Compound; Symmetry; Theory; Minimum matching area on GaN(0001) within 2% lattice mismatch [Å²]; Misfit strain for the best simple lattice match to GaN(0001) [%]
RbOCN (rubidium cyanate); Ima2; DFT (r2SCAN); 140; 11.7